Within SCAN+rVV10, GePb5C2 (space group Pmm2) is found to have a unit cell volume (8 atoms) of 203.9 Å³ and a volume per atom of 25.48 Å³. Within PET-OMat-S (machine-learned potential), Ga4N3Sb (space group Pm) is found to have a unit cell volume (8 atoms) of 132.5 Å³. Pb2As (space group P-3m1) was studied in optB86b-vdW, where its unit cell volume equals 168.2 Å³ and its number of atoms in the cell equals 6. SrCdSn (space group P63mc) was studied in DFT-r2SCAN, where its unit cell volume (6 atoms) equals 175.5 Å³. Within r²SCAN+rVV10, WMo5Ge6Si6 (space group Amm2) is found to have a unit cell volume of 507.9 Å³ and a number of formula units Z of 2. AlGaN2 (space group Pmc21) was studied in MACE-MPA-0 (machine-learned potential), where its volume of the conventional unit cell equals 89.47 Å³, its number of formula units Z equals 2 and its volume per atom equals 11.18 Å³. Ni5SiAs (space group P4/mmm) was studied in DFT-r2SCAN, where its cell volume V equals 80.99 Å³, its number of formula units Z equals 1 and its volume per atom equals 11.57 Å³. Within DFT-r2SCAN, NaGeTaO5 (space group C2/c) is found to have a unit-cell volume of 410.9 Å³ and a number of formula units Z of 4.